Calculated properties

[r²SCAN] Zr3Rh7Si4 (space group C2/m, #12): unscreened intraband plasma energy = 2.63 eV, unscreened plasma energy (minimum over polarisation directions) = 2.25 eV, lowest volume plasmon energy E_p = 21.46 eV, solar absorptance of an opaque sample = 43 %, T_vis of a 10 nm film = 19 %, hyperbolic bandwidth = 0.00 eV
[r²SCAN] Ni9Sn2S2 (space group I-4m2, #119): ε_2 at 3 eV excluding the intraband (Drude) term = 8.5, ε_2 at 5 eV excluding the intraband (Drude) term = 6.0
[PBEsol] NbMoTi2O8 (space group C222, #21): spin polarisation of the electronic states near the Fermi level = 49.33 %, largest local magnetic moment (spin contribution) = 1.548 μ_B
[r2SCAN + spin-orbit coupling] BaHf(AsO4)2 (space group C2/m, #12), p-type transport: Seebeck coefficient at room temperature and a carrier concentration of 1e+18 cm⁻³ = 727 μV K⁻¹, Seebeck coefficient at room temperature and a carrier concentration of 1e+19 cm⁻³ = 529 μV K⁻¹, Seebeck coefficient at room temperature and a carrier concentration of 1e+20 cm⁻³ = 332 μV K⁻¹, Seebeck coefficient at room temperature and a carrier concentration of 1e+21 cm⁻³ = 141 μV K⁻¹
[HSE06] CoC4N6 (space group Pnnm, #58), (010) facet, N termination above 2 C, from the bulk band edges: surface ionization potential = 7.59 eV
[HSE06] amorphous HfAl2O5, Be on Al's site (remark: this method missed its lab check; a learned potential made the glass): standard deviation of the vertical 0 → -1 trap level above the valence band edge, taken over sites = 0.29 eV
[r2SCAN+rVV10] EuLu2Te4 (space group P2/m, #10): on-site magnetic moment m_Eu = 6.87 μ_B
[HSE06] Cu4O(PO4)2 (space group Pnma, #62): max abs(m) in Cu atomic spheres = 0.77 μ_B, max abs(m) in O atomic spheres = 0.15 μ_B
[MACE-MPA-0 (machine-learned potential)] ordered GaAs0.5Sb0.5 (space group P3m1, #156), +2.4% [11-20] uniaxial strain, lateral dimensions fixed: total energy per atom referenced to zero strain = 3.985 meV/atom, uniaxial stress (+ tensile, − compressive) = 1.956 GPa
[r²SCAN] Nb4ZnB (space group P4/mcc, #124): CIELAB lightness L* = 81, CIELAB a* = 0.00, CIE b* = 3, C* (CIELAB color) = 3
[r²SCAN] NbAlB (space group Cmcm, #63): unsigned quadrupole coupling constant (QCC) of Al = 3.73 MHz, highest nuclear quadrupole resonance frequency of aluminum = 1.09 MHz, EFG tensor eigenvalue V_zz for B = 0.50 ×10²¹ V/m², EFG asymmetry (B) = 0.51, unsigned quadrupole coupling constant (QCC) of B = 0.495 MHz, highest nuclear quadrupole resonance frequency of boron = 0.258 MHz
[r²SCAN] amorphous W70Si19Ti11 (remark: a learned potential made the glass; some cells are partly ordered): vibrational specific heat (harmonic, T = 500 K) = 0.174 J/(g K), vibrational specific heat (harmonic, T = 600 K) = 0.175 J/(g K)